{"formula": "Ag1 O4 W1", "sg": "P2/c", "xc": "r2SCAN shifted to the HSE06 gap", "long-wavelength index of refraction": 3.09, "optical dielectric constant": 9.55, "refractive index n (λ = 589 nm)": 2.04, "long-wavelength Δn": 0.856, "Δn(589 nm)": 1.021, "absorption threshold for vertical transitions at α = 1 μm⁻¹ [eV]": 1.50}
{"formula": "AgIn2SbTe2", "sg": "I-4m2", "xc": "r2SCAN+SOC", "remark": "The undoped crystal's own electrons and holes change the coefficient by 10 μV/K or more up to 10¹⁹ per cm³ at 300 K, up to 10¹⁹ at 600 K and up to 10²⁰ at 900 K, and the second set's often at heavier doping and lower temperature too. Those values, of which some even have their sign reversed, hang on the gap, and on giving electrons and holes the same relaxation time. r2SCAN usually makes a gap too narrow. HSE06 gives these bands a gap of 0.28 eV", "intrinsic electrical conductivity in the a direction divided by the relaxation time at 300 K [×10¹⁸ per Ω m s]": 0.33, "intrinsic electrical conductivity in the a direction divided by the relaxation time at 600 K [×10¹⁸ per Ω m s]": 1.0, "intrinsic electrical conductivity in the a direction divided by the relaxation time at 900 K [×10¹⁸ per Ω m s]": 2.0, "intrinsic c-axis conductivity normalised by the relaxation time τ at 600 K [×10¹⁸ per Ω m s]": 0.86, "intrinsic c-axis conductivity normalised by the relaxation time τ at 900 K [×10¹⁸ per Ω m s]": 1.7}
{"formula": "K1 N2 O6 Rb1", "sg": "C2/c", "xc": "r2SCAN", "NN N–O separation [Å]": 1.25, "NN K–O separation [Å]": 2.71, "NN Rb–O separation [Å]": 2.96}
{"formula": "Al2 Mn1 Pt8", "sg": "C2/m", "xc": "r2SCAN", "NN Pt–Al separation [Å]": 2.54, "NN Mn–Pt separation [Å]": 2.63}